Simulation summary

- bixbyite In₂O₃ in Ia3̄, #206, Ti_In-V_In pair: HSE06 (remark: the host may rearrange around Ti_In–v_In(+1)) total magnetization for charge state q = +1 1 μB